Simulation summary

formula; symmetry; system; theory; frequency at 50% cumulative lattice thermal conductivity for 100 nm grains [1/cm]; frequency at 90% cumulative lattice thermal conductivity for 100 nm grains [1/cm]
BaBiSbO6; P-31c; at 300 K; r²SCAN; 60; 231
orthorhombic CaY2S4; Pnma, #62; temperature: 300 K; r²SCAN; 71; 167
CaMnTi2O6; P42mc; at 300 K; r²SCAN+U; 82; 305
monoclinic La2OSe2; P21/c, #14; temperature: 300 K; r²SCAN; 47; 130